Simulation summary

1. PdPtSe2O6 in P-1: rev-vdW-DF2 unit cell volume (10 atoms) 151.7 Å³, volume per atom 15.17 Å³